DFT results

Ru5Ir in Cm | r²SCAN | atomic volume 13.6 Å^3/atom
cubic CaPtP in No. 198 | r²SCAN | ε_2^inter(0.5 eV) 34 | ε_2^inter(0.75 eV) 45 | ε_2^inter(1 eV) 31 | ε_2^inter(1.25 eV) 16 | ε_2^inter(1.5 eV) 9.6 | ε_2^inter(2 eV) 14
tetragonal Sc3PdAl12 in No. 123 | r²SCAN | electronic density of states at the Fermi level N(E_F) 0.28 per eV per atom
orthorhombic YAlO3(110) surface, terminated by O over a half-occupied layer of O and Y | r²SCAN | energy of filled surface states above the top of the valence band 0.55 eV | depth of empty surface states below the conduction band minimum 1.08 eV | mean in-plane tensile surface stress -0.1 N/m
AgCu8 in P-31m | DFT-LDA (remark: doubtful: it includes the strain energy of another functional's geometry) | ΔE_f 0.08 eV per atom
tetragonal Hf2Ni9Ge(113) surface in No. 123, without spin polarization | GGA-PBEsol | specific surface energy 2.24 J/m^2
rhombohedral SrSiF in No. 166, at 600 kelvin | r²SCAN | median phonon MFP for thermal transport 18 nm | median v_g of heat-carrying phonons 2.8 km/s | τ_median of heat-conducting phonons 6.5 ps
ZnCl2·3H2O in P-1 | r2SCAN+rVV10 | hole effective mass along a direction 4° from [10−1] 1.5 mₑ | hole effective mass at 27° from the a* axis 4.3 mₑ
orthorhombic Rb4OF2 in No. 55 | r2SCAN+rVV10 | mean atoms-in-molecules (AIM) charge on Rb 0.81 e | mean atoms-in-molecules (AIM) charge on O -1.48 e | mean atoms-in-molecules (AIM) charge on F -0.89 e
hexagonal CaAu9Bi2 in No. 194 | r²SCAN | ε_2^inter(0.5 eV) 91 | ε_2^inter(0.75 eV) 70 | ε_2^inter(1 eV) 42 | ε_2^inter(1.25 eV) 30 | ε_2^inter(1.5 eV) 25 | ε_2^inter(2 eV) 20
orthorhombic Ca2Zn4AlSn3 in No. 21 | HSE | atomic volume 22.5 Å^3/atom
orthorhombic NiPtZn6 in No. 69 | r²SCAN | main component V_zz of the EFG tensor at Ni -1.73 ×10²¹ V/m² | η of the EFG at Ni 0.61 | Ni quadrupolar coupling magnitude 6.79 MHz | highest pure quadrupole resonance frequency of nickel 3.60 MHz
cubic ordered Ga0.5Al1.5O3 in No. 206 | HSE | magnetic moment per atom 0.00 μB/atom
tetragonal FePd2Pt in No. 123 | r²SCAN | volume-normalized absorption cross section of a small nanosphere in water (400–700 nm) 11 μm²/μm³ | volume-normalized absorption cross section of a small nanosphere in water (700–1350 nm) 3.5 μm²/μm³
trigonal CsNpSeS in No. 164 | r2SCAN+rVV10 shifted to the HSE06 gap | long-wavelength limit of the optical refractive index n_∞ 2.51 | high-frequency dielectric constant 6.30 | index of refraction at 589 nm 2.65 | static electronic birefringence 0.450 | double refraction for 589 nm light 0.468 | E_onset (direct absorption, α = 1/μm) 1.43 eV
CaTiSiO5 in C2/c, Ca vacancy | r2SCAN with HSE06 band edges | number of unpaired electrons in the +3 charge state 1 | number of unpaired electrons in the +2 charge state 0.00 | number of unpaired electrons in the +1 charge state 1 | number of unpaired electrons in the -1 charge state 1 | number of unpaired electrons in the -2 charge state 0.00
VCr2Mn in Immm | r2SCAN + SOC | orbital moment of V for c-axis magnetisation -0.021 μB | orbital moment of V for a-axis magnetisation -0.018 μB
triclinic CsVPS5 in No. 2 | r2SCAN+rVV10 | energy above the ground-state hull 7 meV per atom | atomisation energy per atom 4.01 eV per atom | density 3.03 g/cm3
hexagonal ordered Mn2Ge0.5Si0.5C in No. 187 | r²SCAN | avg. Bader vol. (Mn) 9.1 Å3 | avg. Bader vol. (Ge) 16.6 Å3 | avg. Bader vol. (Si) 15.4 Å3 | avg. Bader vol. (C) 9.3 Å3
monoclinic Au2ClF3 in No. 5 | rVV10 (remark: without LO-TO splitting) | maximum zone-center phonon frequency (no LO-TO splitting) 440 cm^-1
monoclinic VSn3Se8 in No. 10 | r2SCAN+D3(BJ) | wavenumber of the lowest-lying optical phonon at the Brillouin zone centre (negative if imaginary) -65.05 cm^-1
CaCoOS in P63mc | r²SCAN | mean atoms-in-molecules (AIM) charge on Ca 1.56 e | mean atoms-in-molecules (AIM) charge on Co 0.98 e | mean atoms-in-molecules (AIM) charge on O -1.38 e | mean atoms-in-molecules (AIM) charge on S -1.16 e
rhombohedral BaRh3 in No. 166 | r²SCAN | atomic volume 19.3 Å^3/atom
amorphous (Al0.6B0.4)2O3 | r2SCAN+rVV10 (remark: a learned potential made the glass) | density 2.67 g/cm3